First-principles data

Task: estimate the PET-OMat-S+D3(BJ) (machine-learned potential) result for zinc-blende ZnTe.
Answer: volume of the conventional unit cell (Z = 4) 225.6 Å³

Q: What does GFN1-xTB (tight binding) give for Bi2TeSe [P3m1, No. 156]?
A: The volume of the conventional unit cell is 344.9 Å³ and the number of formula units Z is 3.

Task: estimate the r²SCAN result for P4O10 [R3c].
Answer: volume of the conventional unit cell (hexagonal axes, Z = 6) 1447 Å³

Task: estimate the r2SCAN+U result for CuPdO2 [I4_1/amd, No. 141].
Answer: volume of the conventional unit cell 373.8 Å³, number of atoms in the cell 32 and volume per atom 11.68 Å³

Q: What does GGA-PBEsol give for Pt5Te [C2/m, No. 12]?
A: The volume of the conventional unit cell is 193.6 Å³ and the number of formula units Z is 2.

Task: estimate the HSE result for MgCd3S2Te2 [P3m1, No. 156].
Answer: volume of the conventional unit cell 237.3 Å³, number of formula units Z 1 and volume per atom 29.67 Å³

Task: estimate the GGA-PBEsol result for Ni5AgCu4Bi2 [Cm, No. 8].
Answer: volume of the conventional unit cell (Z = 2) 323.9 Å³ and volume per atom 13.50 Å³

Q: What does r²SCAN give for SrCaPtCuAl4 [P1, No. 1]?
A: The volume of the conventional unit cell is 500.6 Å³ and the number of atoms in the cell is 24.

Task: estimate the r²SCAN result for DyAl2Si2 [P-3m1, No. 164].
Answer: volume of the conventional unit cell (5 atoms) 99.40 Å³

Q: What does LAK give for AuBeSb [P63mc]?
A: The volume of the conventional unit cell (Z = 2) is 127.2 Å³.

Q: What does r2SCAN+rVV10 give for LaPdSb [P6_3mc, No. 186]?
A: The volume of the conventional unit cell is 150.7 Å³ and the number of formula units Z is 2.

Task: estimate the SevenNet-0 (machine-learned potential) result for In4P3Sb [Amm2, No. 38].
Answer: volume of the conventional unit cell 461.6 Å³ and number of formula units Z 2

Q: What does GGA-PBEsol give for TiV3O8 [Cm]?
A: The volume of the conventional unit cell (24 atoms) is 270.4 Å³.

Q: What does r²SCAN give for Cu3BiS4 [P-43m, No. 215]?
A: The volume of the conventional unit cell (8 atoms) is 161.8 Å³.

Task: estimate the r²SCAN result for Sr2YCu2AlO7 [Ima2, No. 46].
Answer: volume of the conventional unit cell 662.5 Å³ and number of formula units Z 4

Task: estimate the MACE-MPA-0 (machine-learned potential) result for Co2Fe3 [R-3m, No. 166].
Answer: volume of the conventional unit cell (hexagonal axes) 175.9 Å³ and number of formula units Z 3